First-principles data

gadolinium aluminum garnet (Gd$_{3}$Al$_{5}$O$_{12}$), interstitial Mg atom by DFT-r2SCAN (remark: with the framework broken) => binding energy of one added Mg atom -5.03 eV